Computed values

Calculations on Hf2ZrTiO8 [Pm] with SevenNet-l3i5 (machine-learned potential) yield a unit cell volume of 138.6 Å³ and a number of formula units Z of 1. Calculations on Tl2Sn2O7 [Fd-3m] with HSEsol yield a cell volume V (88 atoms) of 1089 Å³.